Calculated properties

With hybrid DFT (HSE06), we obtain for tetragonal AlInPt₆ (#123) a unit cell volume of 122.7 Å³ and a number of atoms in the cell of 8. With r2SCAN+D3(BJ)-ATM, we obtain for monoclinic In₂LaN₄Sc (#12) a cell volume V (16 atoms) of 220.5 Å³. With r2SCAN+rVV10, we obtain for Na7Mg8CdOF23 (P1) a unit-cell volume (40 atoms) of 440.4 Å³. With DFT (r2SCAN), we obtain for orthorhombic CaN₄Si₂Sr (#17) a unit cell volume of 201.3 Å³ and a number of formula units Z of 2. With DFT (LDA), we obtain for trigonal Se (#152) a volume of the unit cell of 69.21 Å³ and a number of atoms in the cell of 3. With DFT-PBEsol, we obtain for Sc2YAlO6 (R-3) a cell volume (hexagonal axes) of 350.3 Å³, a number of atoms in the cell of 30 and a volume per atom of 11.68 Å³. Calculations on ScHCl2 (P63/mmc) with DFT (r2SCAN) yield a cell volume V of 141.0 Å³, a number of formula units Z of 2 and a volume per atom of 17.62 Å³. Calculations on Be12SiB6 (Pmm2) with DFT (r2SCAN) yield a unit-cell volume (19 atoms) of 151.1 Å³. With DFT-PBEsol, we obtain for bcc W a cell volume V (2 atoms) of 31.41 Å³. With DFT (r2SCAN), we obtain for rhombohedral CaSe₂Zr (#166) a unit-cell volume (hexagonal axes) of 271.0 Å³, a number of formula units Z of 3 and a volume per atom of 22.58 Å³. Calculations on As4O3S3 (R-3) with r2SCAN+D4 yield a volume of the conventional unit cell (hexagonal axes) of 1340 Å³ and a number of formula units Z of 6. With DFT (r2SCAN), we obtain for tetragonal AuPd₅Sn₂ (#123) a volume of the unit cell of 131.3 Å³, a number of formula units Z of 1 and a volume per atom of 16.41 Å³. Calculations on rhombohedral La₂MgO₆Ti (#148) with DFT (r2SCAN) yield a volume of the unit cell (hexagonal axes) of 363.9 Å³ and a number of formula units Z of 3. Calculations on tetragonal HfO₆Pb₂Ru (#107) with DFT-PBEsol yield a cell volume of 261.1 Å³, a number of atoms in the cell of 20 and a volume per atom of 13.05 Å³. Calculations on tetragonal Ir₄Sr₃Zn₈ (#139) with r2SCAN+rVV10 yield a unit cell volume (30 atoms) of 578.4 Å³ and a volume per atom of 19.28 Å³. Calculations on cubic Cu₂Mn₃Se₄ (#215) with DFT (r2SCAN) yield a cell volume V of 194.2 Å³, a number of atoms in the cell of 9 and a volume per atom of 21.58 Å³.